Computed values

| crystal | symmetry | system | functional | remark | E(0/+) - E_VBM [eV] | E_CBM - E(0/+) [eV] |
|---|---|---|---|---|---|---|
| brannerite-type magnesium metavanadate | - | Cl-on-O substitution, crystallographic site 4i, (x, y, z) = (0.35, 0, 0.89) | r2SCAN with HSE06 band edges | - | 2.65 | 1.50 |
| CuNbO3 | C2/m, no. 12 | Cl-on-O substitution, crystallographic site 4i, (x, y, z) = (0.32, 0, 0.98) | r2SCAN with HSE06 band edges | further charges may be stable | 1.75 | 0.45 |